Computed values

1. AgBiBa₆N₂ (space group No. 187): WC (remark: doubtful: the cell and its end members may not have kept one structure) enthalpy of mixing ΔH_mix from the P63/mmc end members BiBa₃N and AgBa₃N 23.81 meV atom⁻¹